Simulation summary

FrTlMnCl₄ (P2₁/m) / r2SCAN+U+rVV10 / b-axis hole effective mass 0.91 m₀ / hole effective mass along the a axis 11 m₀